Simulation summary

Within PET-MAD-S 1.6 (machine-learned potential), LaAlH6 in Fm-3m is found to have a conventional cell volume of 492.4 Å³ and a number of atoms in the cell of 32.